First-principles data

rigid-ion Morse (force field) predicts that TiMg2SiO6 (R3, no. 146) has a volume of the unit cell (hexagonal axes, 30 atoms) of 297.1 Å³.
DFT-r2SCAN gives RbCuFe2O4 (P21) a volume of the unit cell (Z = 2) of 253.1 Å³.
r²SCAN+rVV10 predicts that Mo3W3In2S6 (P-6, no. 174) has a volume of the unit cell of 281.3 Å³ and a number of formula units Z of 1.
r²SCAN+SOC gives Au2CaSi (R-3m, no. 166) a volume of the unit cell (hexagonal axes, 12 atoms) of 250.7 Å³.
DFT-r2SCAN predicts that SnAgCuS2Se (P21, no. 4) has a volume of the unit cell (Z = 2) of 277.9 Å³.
DFT-PBEsol gives ordered Zr0.5Ti0.5O2 (C2, no. 5) a volume of the unit cell (12 atoms) of 153.8 Å³.
r²SCAN+rVV10 predicts that BaCN2 (R-3m, no. 166) has a volume of the unit cell (hexagonal axes) of 192.6 Å³, a number of atoms in the cell of 12 and a volume per atom of 16.05 Å³.
PET-MAD-S 1.6+D3(BJ) (machine-learned potential) predicts that CdAg2GeSe2S2 (C2, no. 5) has a volume of the unit cell of 385.1 Å³ and a number of atoms in the cell of 16.
DFT-PBEsol gives InZr2Si (P63/mmc, no. 194) a volume of the unit cell (8 atoms) of 173.6 Å³.
PET-OMat-S (machine-learned potential) predicts that TaSTe (F-43m, no. 216) has a volume of the unit cell (48 atoms) of 1193 Å³ and a volume per atom of 24.85 Å³.
PET-OMat-S (machine-learned potential) predicts that Hg2CdS3 (Imm2, no. 44) has a volume of the unit cell (Z = 2) of 320.3 Å³ and a volume per atom of 26.69 Å³.
r²SCAN+D3(BJ) gives Re2TaSe4Te2 (P3m1, no. 156) a volume of the unit cell (Z = 1) of 212.2 Å³ and a volume per atom of 23.57 Å³.
SevenNet-0 (machine-learned potential) predicts that LuScLa2O6 (P3m1, no. 156) has a volume of the unit cell of 144.9 Å³ and a number of formula units Z of 1.
DFT-HSE06 predicts that Ca2In (Cmcm) (remark: doubtful: the cell's symmetry or starting geometry may have kept it from a lower structure) has a volume of the unit cell (12 atoms) of 404.1 Å³.
DFT-r2SCAN gives L21 SnCoRh2 a volume of the unit cell (Z = 4) of 235.4 Å³.
DFT-r2SCAN gives Cr2AlCsO8 (C2/m, no. 12) a volume of the unit cell (Z = 2) of 392.9 Å³.